{"compound": "Ba3Mn2O8", "space_group": "R-3m", "system": "neutral Mn vacancy, Mn-rich", "method": "r²SCAN+U", "remark": "ends as another defect, in which one O atom has moved into the empty site", "variation of the total magnetic moment [Bohr magnetons]": 1}
{"compound": "spinel zinc manganite", "system": "neutral Mn monovacancy, Mn-rich limit", "method": "r²SCAN+U", "variation of the total magnetic moment [Bohr magnetons]": 5}
{"compound": "Ti4Fe3CaO12", "space_group": "Im-3", "system": "neutral Ca monovacancy, Ca-rich limit", "method": "r²SCAN+U", "variation of the total magnetic moment [Bohr magnetons]": 2}
{"compound": "SnGe7Te8", "space_group": "R3m", "system": "neutral Te monovacancy, lattice site 3a (0 0 0.76), μ_Te at the Te-rich limit", "method": "r²SCAN+rVV10", "variation of the total magnetic moment [Bohr magnetons]": 0.0}